First-principles data

crystal & symmetry & theory & unit cell volume (8 atoms) [Å³] \\
\hline
zinc-blende MgSe & F-43m, cubic & LAK & 212.3 \\